DFT (r2SCAN) gives FeBe₃ [Pmmn] a unit-cell volume of 66.08 Å³ and a number of atoms in the cell of 8.

optPBE-vdW predicts that Hf₃Ti₂In [Cmmm] has a cell volume V (Z = 2) of 247.0 Å³.

r²SCAN+rVV10 predicts that LiAlGeSe₄ [I222] has a cell volume (14 atoms) of 354.5 Å³.

mBEEF predicts that InIrF₆ [R3̄] has a cell volume V (hexagonal axes, Z = 3) of 327.8 Å³.

r²SCAN+rVV10 predicts that OsMoN₄H₂ [Pm] has a unit cell volume (8 atoms) of 71.76 Å³ and a volume per atom of 8.970 Å³.

DFT (PBE) gives MnCo₂ [Fd3̄m] a unit cell volume (Z = 8) of 293.5 Å³.

DFT (PBEsol) gives Fe₃CoPdNi [P4mm] a cell volume of 70.11 Å³ and a number of formula units Z of 1.

HSE06+D3(BJ) gives SnClBr₃ [Cc] a unit cell volume of 594.5 Å³, a number of atoms in the cell of 20 and a volume per atom of 29.73 Å³.

hybrid DFT (HSE06) predicts that B1 InSe has a volume of the conventional unit cell (8 atoms) of 200.9 Å³.

HSE12 gives Ba2F5 [Ibam] a cell volume V of 475.3 Å³, a number of atoms in the cell of 28 and a volume per atom of 16.97 Å³.

hybrid DFT (HSE06) gives Ta₂Nb₂Pt [Cm] a cell volume V of 172.9 Å³, a number of atoms in the cell of 10 and a volume per atom of 17.29 Å³.

MACE-MPA-0 (machine-learned potential) predicts that TiMo₂N₃ [P6̄m2] has a volume of the unit cell of 119.3 Å³ and a number of formula units Z of 2.

DFT (LDA) predicts that MoSe₂ [P6̄m2] has a conventional cell volume (Z = 1) of 64.60 Å³ and a volume per atom of 21.53 Å³.

DFT (PBEsol) predicts that Yb₂Eu₂Bi₂O [I4/mmm] has a unit cell volume of 358.7 Å³, a number of formula units Z of 2 and a volume per atom of 25.62 Å³.

hybrid DFT (HSE06) predicts that KLa₂GaSe₅ [I4/mcm] has a unit cell volume of 1002 Å³ and a number of formula units Z of 4.

MACE-MPA-0 (machine-learned potential) gives ScMnRuGe₂ [I4̄m2] a unit-cell volume of 166.2 Å³, a number of atoms in the cell of 10 and a volume per atom of 16.62 Å³.